Computed values

crystal	space group	system	measured	theory	result
La3B2N4	Immm	-	density = 6.43 g/cm³ (orthorhombic, single crystal, calculated from X-ray cell, X-ray diffraction)	r2SCAN+rVV10	crystallographic density Dx 6.46 g/cm³; formation energy ΔEcp relative to the most competing phases -19 meV atom⁻¹; cohesive energy (E_coh) 6.52 eV/atom; DOS at EF 0.12 per eV per atom
Ga2AlNAs2	I-4m2	-	-	r2SCAN	crystallographic density Dx 4.957 g/cm³; mean nearest-neighbour (NN) spacing 2.249 Å; a 3.747 Å; c 15.76 Å; mean bond length between the Ga site and its 2 nearest neighbours 2.104 Å
CsBi2BS5	C2/m	nonmagnetic calculation	-	r2SCAN+rVV10	crystallographic density Dx 5.12 g/cm³; cohesive energy (E_coh) 3.72 eV/atom
InOsO4	P-421m	-	-	r2SCAN	crystallographic density Dx 8.64 g/cm³; formation energy ΔEcp relative to the most competing phases 7 meV atom⁻¹; cohesive energy (E_coh) 5.05 eV/atom
GdTi2B6	P6/mmm	-	-	r2SCAN	crystallographic density Dx 6.06 g/cm³; cohesive energy (E_coh) 6.52 eV/atom; DOS at EF 0.19 per eV per atom
K4MgZnO4	I222	-	-	r2SCAN	crystallographic density Dx 3.08 g/cm³; formation energy ΔEcp relative to the most competing phases 16 meV atom⁻¹; cohesive energy (E_coh) 3.48 eV/atom
NH4ClO2	P-421m	-	-	r2SCAN+D4	crystallographic density Dx 1.96 g/cm³; formation energy ΔEcp relative to the most competing phases 452 meV atom⁻¹
In2VTe4	P-3m1	-	-	r2SCAN+rVV10	crystallographic density Dx 5.69 g/cm³; formation energy ΔEcp relative to the most competing phases -5 meV atom⁻¹; cohesive energy (E_coh) 3.38 eV/atom
Nb2Mn4Si5	Ibam	-	-	r2SCAN	crystallographic density Dx 6.22 g/cm³; formation energy ΔEcp relative to the most competing phases -26 meV atom⁻¹; cohesive energy (E_coh) 4.97 eV/atom; DOS at EF 0.41 per eV per atom
LiCu3Br3Cl	R3m	-	-	r2SCAN+rVV10	crystallographic density Dx 4.52 g/cm³; cohesive energy (E_coh) 3.20 eV/atom
Ge4Te3I2	Cm	-	-	r2SCAN+rVV10	crystallographic density Dx 5.72 g/cm³; formation energy ΔEcp relative to the most competing phases 17 meV atom⁻¹; cohesive energy (E_coh) 3.08 eV/atom
Ba3ZnAl2Si3	P-62m	-	-	r2SCAN	crystallographic density Dx 4.12 g/cm³; formation energy ΔEcp relative to the most competing phases -5 meV atom⁻¹; cohesive energy (E_coh) 3.67 eV/atom; DOS at EF 0.42 per eV per atom
Li2Mn2(PO4)3	P21/c	-	-	r2SCAN+U	crystallographic density Dx 3.24 g/cm³; formation energy ΔEcp relative to the most competing phases 8 meV atom⁻¹
Ni2ScRuO6	R3	-	-	r2SCAN+U	crystallographic density Dx 5.67 g/cm³; formation energy ΔEcp relative to the most competing phases 2 meV atom⁻¹
spinel MgSc2Se4	Fd-3m	-	-	r2SCAN+rVV10	crystallographic density Dx 4.14 g/cm³; formation energy ΔEcp relative to the most competing phases 1 meV atom⁻¹; cohesive energy (E_coh) 4.84 eV/atom
Mo6Be2C7	R-3m	-	-	r2SCAN	crystallographic density Dx 7.85 g/cm³; formation energy ΔEcp relative to the most competing phases 8 meV atom⁻¹; cohesive energy (E_coh) 6.48 eV/atom; DOS at EF 0.21 per eV per atom